DFT results

β-O [R-3m], +2% biaxial strain in the (0001) plane, other dimensions held by TM (remark: doubtful) -> hole mass (harmonic mean over directions) 4.851 m_e
C20H22Cl2CuN2O2 [P-1] by r²SCAN+rVV10 -> electrons per atom (filled shells, C 2p) 2.7, band centre from the valence band top (filled shells, C 2p) -5.53 eV, electrons per atom (filled shells, O 2p) 4.7, band centre from the valence band top (filled shells, O 2p) -4.19 eV, electrons per atom (filled shells, Cl 3p) 5.1, band centre from the valence band top (filled shells, Cl 3p) -4.23 eV
RbK2UBr6 [R3] by r²SCAN+U -> net moment 0.30 μB/atom
ErNiAl4 [Cmcm], (150) surface, no spin by DFT (r2SCAN) -> work function 4.18 eV
Li2Ba3V2O7Cl4 [C2/m] by DFT (r2SCAN) -> elastic constant (C46) -1.1 GPa
Ba2YAsO6 [Fm-3m], on the lattice of Ba2ScAsO6 by DD-RSH-CAM -> computed smallest direct gap 7.573 eV
cubic La2Hf2O7(110) deposited on cubic PbSe(110) by r²SCAN+rVV10 -> work of separation 0.43 J/m², shortest distance across 2.33 Å, interface dipole -0.49 eV
(101) Sc5Tl2O2 surface [P4/mmm] by DFT (r2SCAN) -> surface energy 1.20 J/m2
Ho2Te5O13 [P-1] by r²SCAN+rVV10 -> mean Bader charge (Ho) 2.28 e, mean Bader charge (Te) 2.41 e, mean Bader charge (O) -1.28 e
C10H14Cu2N4O8 [P-1] by r²SCAN+rVV10 -> electron mass (along [011]) 13 m_e
TiSe5 [Cmcm] by rev-vdW-DF2 -> depth of a free layer's highest filled level below the vacuum's 4.92 eV, step in the vacuum level across a free layer 0.00 eV, computed excess of a free layer's band gap over the crystal's 0.00 eV, net moment of a free layer 0 μB per nm²
CrPd9Ag2 [P4/mmm] by DFT (PBEsol) (remark: not the ground state) -> density of states within about 0.4 eV of the Fermi level 1.128 states/eV per atom, spin polarisation near the Fermi level 21.07 %, largest spin moment on one atom 2.687 μB